* tetragonal MnRhSnO6 in P42nm: r2SCAN+U principal EFG component V_zz at the Sn site 6.04 ×10²¹ V/m², EFG asymmetry parameter η at the Sn site 0.48
* tetragonal V7Sn in I4/mmm: PBEsol C33 267.4 GPa, C44 49.40 GPa, Poisson's ratio (Hill) 0.358, polycrystalline P-wave velocity 6.064 km s⁻¹, transverse elastic wave velocity in the polycrystal 2.850 km s⁻¹, elastic Debye temperature θ_D 397.2 K
* tetragonal V5Mo2 in I4/mmm, P = 10 GPa: HSE06 N(E) within ~0.2 eV of E_F 0.868 states/eV per atom
* Ga4PAs2Sb in P-4m2: PBEsol ΔE_f -0.26 eV per atom
* rhombohedral CoAgCu3 in R3m: MACE-MPA-0 (machine-learned potential) bulk modulus K 128 GPa
* orthorhombic Na2NiCoF8 in Cmmm: r2SCAN+U splitting between the top valence band and the next same-spin band 0.06 eV
* monoclinic NH4FeBP2O8(OH) in P21/c: r2SCAN+U electron DOS mass m_de 28 m_0, effective DOS N_c (T = 300 K) 3.7e+21 per cm³, CB1–CB2 separation within the CBM spin channel 0.01 eV, hole mass 5.4 m_0, effective hole mass for density of states calculations 6.5 m_0, effective density of states in the valence band at 300 K 4.1e+20 per cm³
* orthorhombic LaMg2Pt in Cmcm: r2SCAN G 29.2 GPa, tensile modulus 76.0 GPa, lateral contraction ratio ν 0.30, mass density 6.77 g/cm³, modulus of hydrostatic compression 63.6 GPa, A^U 0.92
* (1 1 6)-oriented orthorhombic Ni5Zn4Ge2 surface in Immm, slab: large: RPBE ΔE_COOH* (RPBE) -0.59 eV, ΔE_HCOO* (RPBE) -1.10 eV, COOH adsorption energy minus HCOO adsorption energy using the RPBE functional 0.51 eV
* Sr3SiO in Pnma: r2SCAN+rVV10 bulk modulus K 52 GPa
* monoclinic Hg8Cd7PdO16 in C2/m: HSE06 ΔE_f -0.62 eV per atom
* monoclinic CsTeSe3 in P21/c, vacancy on the Te sublattice, growth conditions giving the lowest defect formation energy: r2SCAN+rVV10 with HSE06 band edges (remark: further charges may be stable; From another starting structure this defect rearranged the whole cell, so a lower form exists, its energies are upper limits, and its levels may be wrong) midgap formation energy 0.49 eV
* Pnma PtSi (011) on a P63mc InN (10-10) substrate: r2SCAN+rVV10 (remark: this method failed a lab check: work of separation) work of interfacial separation 2.96 J m⁻²
* a-Si–Mg–O–N (31.9 at.% Si, 8 at.% Mg, 36.7 at.% O and 23.4 at.% N): r2SCAN (remark: a learned potential made the glass) formation energy per atom -2.104 eV per atom
* rhombohedral ordered Mg0.5Zn0.5O in R3m: PBEsol cell length a 3.234 Å, c-axis length 15.71 Å, mass density 4.260 g/cm³, average nearest-neighbor distance 1.969 Å, shortest Mg–neighbor distance in the first coordination shell 1.965 Å, distance from Mg to its farthest first-shell neighbor 1.977 Å
* monoclinic ordered ZnTe0.5S0.5 in Cm, H interstitial defect, growth conditions giving the lowest defect formation energy: r2SCAN with HSE06 band edges midgap formation energy 2.13 eV
* monoclinic Au2AgIn in C2/m: SevenNet-0 (machine-learned potential) volume 19.0 Å³/atom
* orthorhombic AgSb2Te3 in Immm: r2SCAN+rVV10 elastic tensor component C11 77.9 GPa, elastic tensor component C12 32.7 GPa, elastic tensor component C13 61.1 GPa, elastic tensor component C22 110 GPa, elastic tensor component C23 19.1 GPa, elastic tensor component C33 83.8 GPa
* rhombohedral NaOsCl6 in R-3: r2SCAN+rVV10 energy above the convex hull 15 meV atom⁻¹, energy of cohesion 3.25 eV per atom, mass density 3.65 g/cm³, formation energy with SOC -1.047 eV per atom
* trigonal NaMgMoF6 in P-31c: r2SCAN + spin-orbit coupling spin magnetization 0.30 T
* ilmenite CdSnO3 in R-3, +2.4% biaxial strain in the (10-10) plane, other dimensions held: LDA calculated E_g (direct) 1.002 eV [experiment: unstrained CdSnO3 (ilmenite, R-3): band gap 3.07 eV]
* ScPd2Cu in I4/mmm: r2SCAN volume 15.2 Å³/atom
* trigonal La2AgAuSn2 in P3m1: r2SCAN volume 26.6 Å³/atom
* CaMg2WN4 in Pmn21, holes: HSE06 + spin-orbit coupling thermoelectric power at 600 K and a carrier density of 1e+18 cm⁻³ 827 uV/K, thermoelectric power at 600 K and a carrier density of 1e+19 cm⁻³ 628 uV/K, thermoelectric power at 600 K and a carrier density of 1e+20 cm⁻³ 431 uV/K, thermoelectric power at 600 K and a carrier density of 1e+21 cm⁻³ 238 uV/K
* Li2CeP2 in P-3m1: r2SCAN + spin-orbit coupling (remark: The undoped crystal's own electrons and holes change the coefficient by 10 μV/K or more up to 10¹⁸ per cm³ at 600 K and up to 10¹⁹ at 900 K, and the second set's often at heavier doping and lower temperature too. Those values hang on the gap, and on giving electrons and holes the same relaxation time. r2SCAN usually makes a gap too narrow. HSE06 gives these bands a gap of 1.36 eV) intrinsic S at 600 K 790 uV/K, intrinsic S at 900 K 562 uV/K
* orthorhombic LaIrGe2 in Cmcm: r2SCAN N(E_F) with SOC 0.46 per eV per atom
* rhombohedral Tl3Bi3NpSe8 in R-3m: HSE06 calculated smallest valence-to-conduction band separation at the same k-point 0.92 eV
* Y2PdCu3 in Pmm2: r2SCAN reflectivity (450 nm) 48 %, reflectivity (550 nm) 47 %, reflectivity (633 nm) 70 %, reflectivity (650 nm) 72 %
* InSb(P2O7)2 in Pna21: Slack's formula on r2SCAN's elastic constants κ_lat at 300 K from Slack's equation 3.55 W m-1 K-1
* orthorhombic Sc3BO6 in Cmc21: G0W0 with the Bethe-Salpeter equation (from r2SCAN) calculated E_g^opt (G0W0+BSE) 5.71 eV, lowest zero-momentum exciton energy E_X (G0W0/BSE) 5.73 eV, calculated exciton binding energy included in the optical gap 0.71 eV
* orthorhombic HfAgB in Cmcm: r2SCAN N(E_F) with SOC 0.26 per eV per atom
* Fm-3m Co2MnSi (111) on a P63/mcm Sc5Si3 (0001) substrate: r2SCAN+rVV10 work of interfacial separation 3.96 J m⁻², shortest interatomic distance across the interface 2.21 Å, contact potential across the interface -0.29 eV